Computed values

Compound, Symmetry, Method, Plasma energy [eV], "vF,rms [×10⁵ m/s]", Electrical resistivity times electron MFP [×10⁻¹⁶ Ω m²], Minimum plasma energy ħω_p [eV], ħω_p (max) [eV], Best-axis ρλ [×10⁻¹⁶ Ω m²]
Ru2InSn, P4/mmm, DFT-r2SCAN, 5.68, 8.25, 12.7, 5.41, 5.81, 12.2
V3C2, Cmcm, DFT-r2SCAN, 3.78, 3.46, 13.0, 3.27, 4.49, 10.1